Calculated properties

Formula & Functional & Remark & Result \\
\hline
P-6m2 WC(11-20) on P63/mmc BaAgSb(0001) & r²SCAN+rVV10 with HSE06 band edges & this method failed a lab check: a barrier's change between two metals on one substrate & electron barrier height 0.78 eV; hole barrier height -0.43 eV \\
3C-SiC(110) with a FeCo$_2$Al overlayer & r²SCAN with HSE06 band edges & this method failed its lab check & electron barrier height 0.76 eV; hole barrier height 1.47 eV \\
GaSb(001) with a TaS$_2$ overlayer & r²SCAN with HSE06 band edges & this method failed its lab check & electron barrier height 0.65 eV; hole barrier height -0.11 eV \\
Pt(001)/ZnF$_2$(110) (rutile type) interface & r²SCAN+rVV10 with HSE06 band edges & - & electron barrier height 2.15 eV \\
LiTl(110)/rhombohedral Ga$_2$O$_3$(0001), coincidence cell 3 & r²SCAN+rVV10 with HSE06 band edges & this method failed a lab check: a barrier's change between two metals on one substrate & electron barrier height 0.872 eV; hole barrier height 3.76 eV \\
Pnma IrGe(011) on Pbcn Rh2O3(010) & r²SCAN+rVV10 with HSE06 band edges & this method failed a lab check: a barrier's change between two metals on one substrate & electron barrier height 1.25 eV; hole barrier height 1.31 eV \\
Nb(100)/TeO$_2$(101) & r²SCAN+rVV10 with HSE06 band edges & this method failed a lab check: a barrier's change between two metals on one substrate & electron barrier height 1.16 eV; hole barrier height 2.96 eV \\
P63/mmc Zr3Al3C5(0001) on P-4m2 InGaAs2(112) [zincblende (110)] & r²SCAN+rVV10 with HSE06 band edges & this method failed a lab check: a barrier's change between two metals on one substrate & electron barrier height 0.41 eV; hole barrier height 0.14 eV \\
PtCoO$_2$(0001)/Cu$_2$HgSiS$_4$(010) & r²SCAN+rVV10 with HSE06 band edges & this method failed a lab check: a barrier's change between two metals on one substrate & electron barrier height 0.83 eV; hole barrier height 0.81 eV \\
Im-3m W(110) on P42/mnm GeO2(100) & r²SCAN+rVV10 with HSE06 band edges & this method failed a lab check: a barrier's change between two metals on one substrate & electron barrier height 0.07 eV; hole barrier height 3.68 eV \\
ScAl$_3$(110)/YScO$_3$(001) & r²SCAN+rVV10 with HSE06 band edges & this method failed a lab check: a barrier's change between two metals on one substrate & electron barrier height 3.07 eV; hole barrier height 3.23 eV \\
Cmcm YGe(010) on P-3m1 MgCl2(0001), fit 2 & r²SCAN+rVV10 with HSE06 band edges & this method failed a lab check: a barrier's change between two metals on one substrate & electron barrier height 0.0242 eV; hole barrier height 6.98 eV \\